Computed values

Compound & Symmetry & Functional & Result \\
\hline
barium scandium antimonide (BaScSb) & P4/nmm, no. 129 & WC & unit cell volume (Z = 2) 193.7 Å³; volume per atom 32.28 Å³ \\
strontium platinum phosphide (Sr$_8$PtP$_2$) & C2/m, no. 12 & r2SCAN & unit cell volume (22 atoms) 881.3 Å³ \\